amorphous Zn2SnO4 was studied in r2SCAN+rVV10 (remark: a learned potential made the glass; this method failed its lab check; its conductivities tend to be low), where its Allen-Feldman thermal conductivity at 300 K equals 0.805 W/(m K) and its thermal diffusivity at 300 K equals 0.303 mm²/s.

Within HSE06, trigonal LiAmVF6 [P-31c, No. 163] is found to have a sizes of the largest moments within atomic spheres (Am) of 5.55 μB and a sizes of the largest moments within atomic spheres (V) of 2.17 μB.

Within r2SCAN+rVV10, monoclinic C12H10CuN4O4 [P2_1/c, No. 14] is found to have an energy above hull of 466 meV/atom, a cohesive energy of 4.87 eV/atom and a density of 1.88 g/cm³.

orthorhombic Li2CuBr3 [Imm2, No. 44] was studied in r2SCAN, where its hole mass (along a) equals 1.1 m_e and its hole mass (along c) equals 26 m_e.

P-type conduction in rhombohedral BaTa2O3(AsO4)2 [R-3m, No. 166] was studied in HSE06 with spin–orbit coupling, where its highest power factor over relaxation time (300 K) equals 21 ×10¹⁰ W/(m K² s) and its highest power factor over relaxation time (600 K) equals 24 ×10¹⁰ W/(m K² s).

Within r2SCAN, monoclinic V8NiPd3 [C2/m, No. 12] is found to have a density of states within about 0.4 eV of the Fermi level of 0.999 states/eV per atom, a highest zone-centre vibration of the computed cell of 307.7 cm⁻¹ and an energy of mixing from V2Pd and V2Ni in the Fmmm structure of 8.373 meV/atom.

Within PET-OMAD-S (machine-learned potential), orthorhombic ordered GaAs0.4Sb0.6 [Imm2, No. 44] is found to have an energy of formation of -0.18 eV per atom.

Within r2SCAN, monoclinic SrPd2Sn2 [P2_1/m, No. 11] is found to have a mean Bader basin volume (Sr) of 19.6 Å³, a mean Bader basin volume (Pd) of 24.1 Å³ and a mean Bader basin volume (Sn) of 24.3 Å³.

TmAu2 [I4/mmm] was studied in r2SCAN, where its states at the Fermi level per eV per atom of its element (Tm 5d) equals 0.48 and its states at the Fermi level per eV per atom of its element (Au 5d) equals 0.031.

N-type conduction in tetragonal Cs2MgH4 [I4/mmm, No. 139] was studied in r2SCAN with spin–orbit coupling, where its Seebeck coefficient at 900 K (doping 1e+18 per cm³) equals -688 μV/K, its Seebeck coefficient at 900 K (doping 1e+19 per cm³) equals -490 μV/K, its Seebeck coefficient at 900 K (doping 1e+20 per cm³) equals -297 μV/K and its Seebeck coefficient at 900 K (doping 1e+21 per cm³) equals -130 μV/K.

monoclinic Ba2ScTaS6 [P2_1/c, No. 14] was studied in r2SCAN, where its volume equals 24.0 Å³ per atom.

Within PBEsol, tetragonal LaCoAl5 [P4/mmm, No. 123] (at 4.5 GPa) is found to have a lowest optical phonon at the zone centre (negative if imaginary) of 150.0 cm⁻¹.

Within r2SCAN, tetragonal NbSn [I4/mmm, No. 139] (+0.8% uniaxial strain along [001]) is found to have a volume of 22.7 Å³ per atom.

monoclinic Cs2Tl3Cl5(010) [C2/m, No. 12] (9.1 Å film) was studied in PBEsol, where its surface energy equals 0.12 J/m².

Within PET-OMat-S (machine-learned potential), Nd2Ni2GeSi [P-6m2] (remark: without LO-TO splitting) is found to have a top optical phonon of 314 cm⁻¹.

monoclinic C8H16CuIN4S2 [C2/c, No. 15] was studied in HSE06, where its computed band gap equals 4.38 eV.